DFT results

When K2SBr3Cl3 (Fmm2) is calculated with hybrid DFT (HSE06), the computed band-gap energy is 2.4 eV.
When ordered ScGa0.5Al0.5 (P4/mmm) is calculated with DFT (r2SCAN), the elastic tensor component C11 is 101 GPa, the elastic tensor component C12 is 72.9 GPa, the elastic tensor component C13 is 73.7 GPa, the elastic tensor component C33 is 96.6 GPa, the elastic tensor component C44 is 86.5 GPa and the elastic tensor component C66 is 86.6 GPa.
When TlIn3S3 (Pnnm) (temperature: 300, mass of: Tl, mass: 114.8) is calculated with Boltzmann equation in r²SCAN+rVV10, with Tl's mass set to 114.8, the coherence fraction κC/(κP + κC) at 300 K from r2SCAN BTE calculations with one element's mass modified is 9.75 %, the r2SCAN BTE 4ph share of heat-carrying phonon scattering at T = 300 K with mass substitution on one element is 11.2 %, the phonon mean free path at 50% cumulative lattice thermal conductivity at 300 K (BTE, r2SCAN, one element's mass changed) is 34.6 nm, the BTE-calculated LTC along the a axis at 300 K using r2SCAN with one element assigned a different mass is 0.79 W/m-K, the κl,b (300 K, BTE, r2SCAN, mass substitution on one element) is 1.19 W/m-K and the κL along c at 300 K (r2SCAN BTE, mass of one atomic species changed) is 2.28 W/m-K.
When AlZn2CuIr2Zr3 (Amm2) is calculated with DFT (r2SCAN), the real part of the relative permittivity at 633 nm is 0.01 and the imaginary part of the relative permittivity at 633 nm is 24.
When C10H14MnN4O8 (P-1) is calculated with r²SCAN+rVV10, the m*_DOS (electrons) is 2.4 m0, the effective density of states at the conduction band edge at 300 K is 9.2e+19 per cm³, the energy difference from the first conduction band to the next with the same spin is 0.02 eV, the separation between Ec↑ and Ec↓ is 0.06 eV, the hole effective mass is 19 m0 and the hole density-of-states effective mass is 10 m0.
We ran HSE06 with spin–orbit coupling on electron transport in MgAsS3 (C2/m) and found that its S (600 K, doping 1e+18 cm⁻³) is -656 μV K⁻¹, its S (600 K, doping 1e+19 cm⁻³) is -458 μV K⁻¹, its S (600 K, doping 1e+20 cm⁻³) is -264 μV K⁻¹ and its S (600 K, doping 1e+21 cm⁻³) is -105 μV K⁻¹.
When Ca3NbO6 (R-3) is calculated with DFT (r2SCAN), the computed band-gap energy is 0.0 eV.
When P-3m1 magnesium chloride (0001) with a Fm-3m gold(111) overlayer is calculated with r²SCAN+rVV10 (remark: this method failed a lab check: work of separation), the work of separation W_sep is 0.320 J m-2.
We ran SevenNet-l3i5 (machine-learned potential) on the calcium yttrium silver selenide Ca2YAgSe4 (P2/m) and found that its G_VRH is 23.03 GPa, its E_Hill is 60.40 GPa, its Poisson's ratio (Voigt–Reuss–Hill average) is 0.311, its longitudinal sound velocity vl (polycrystalline) is 4.171 km s⁻¹, its shear sound speed (polycrystalline) is 2.183 km s⁻¹ and its Debye temperature derived from elastic moduli is 247.1 K.
When the Ce-Mg-Zn compound CeMgZn2 (Fm-3m) is calculated with DFT (r2SCAN), the real part of the relative permittivity at 633 nm is -8.8 and the imaginary part of the relative permittivity at 633 nm is 16.
When Sc3Co2In (P4/mmm) is calculated with DFT (r2SCAN), the ρλ product along the least favorable axis is 40.9 ×10⁻¹⁶ Ω m² and the degree of spin polarization of the current is 74 %.
We ran HSE06+D3 on C2BiO3 (C2/m) (under biaxial strain of -2.4% in the (100) plane) and found that its wavenumber of the lowest-lying optical phonon at the Brillouin zone centre (negative if imaginary) is 52.87 1/cm.